Simulation summary

CoNi2Al [R-3m] | PBEsol+DMFT | electronic heat capacity coefficient γ: 37.356 mJ/(mol K²)
ScZrIrPt [F-43m] | r²SCAN | energy above hull: 112 meV/atom | cohesive energy: 6.68 eV/atom | states at Fermi level: 0.67 per eV per atom | unenhanced Sommerfeld coefficient: 6.32 mJ/(mol K²) | density: 12.22 g/cm³ | formation energy with spin-orbit coupling: -1.032 eV/atom